Computed values

According to r²SCAN+U, barium neodymium molybdenum oxide (Ba$_2$NdMoO$_6$) (P$\bar{1}$, No. 2) has a mean on site force constant (Ba) of 86 N/m, a mean on site force constant (Nd) of 237 N/m, a mean on site force constant (Mo) of 446 N/m and a mean on site force constant (O) of 149 N/m. According to r²SCAN+U, lead nickel fluoride (PbNiF$_6$) (R$\bar{3}$, No. 148) has a mean on site force constant (Pb) of 450 N/m, a mean on site force constant (Ni) of 228 N/m and a mean on site force constant (F) of 119 N/m.